Within LAK, tetragonal ThOS (P4/nmm) is found to have a unit cell volume (Z = 2) of 110.5 Å³ and a volume per atom of 18.42 Å³. HfZrSe4 (I-4m2) was studied in PET-OMat-S (machine-learned potential), where its volume of the unit cell equals 325.6 Å³, its number of formula units Z equals 2 and its volume per atom equals 27.13 Å³. orthorhombic SrZnBeN2 (strontium zinc beryllium nitride) (Fmmm) was studied in r2SCAN meta-GGA, where its unit cell volume (40 atoms) equals 550.8 Å³ and its volume per atom equals 13.77 Å³. Within HSE06 hybrid DFT, monoclinic Ca4TeSI2 (P2/m) is found to have a unit cell volume (8 atoms) of 242.3 Å³. orthorhombic WMo2ReSe8 (tungsten molybdenum rhenium selenide) (Pmm2) was studied in GFN1-xTB (tight binding) (remark: doubtful: it relaxed to a cell whose proportions differ from the given one's by over 8%), where its unit cell volume equals 231.9 Å³, its number of formula units Z equals 1 and its volume per atom equals 19.32 Å³. tetragonal Y-Ni-Ir-Ga compound Y2Ni3IrGa4 (P-4m2) was studied in r2SCAN meta-GGA, where its volume of the unit cell equals 163.7 Å³ and its number of formula units Z equals 1. Within r2SCAN meta-GGA, monoclinic V-Fe-Ga compound V4FeGa (C2/m) is found to have a unit-cell volume of 160.3 Å³ and a number of atoms in the cell of 12. Within r2SCAN meta-GGA, tetragonal ReGaGe (rhenium gallium germanide) (P4/nmm) is found to have a conventional cell volume of 86.70 Å³ and a number of atoms in the cell of 6.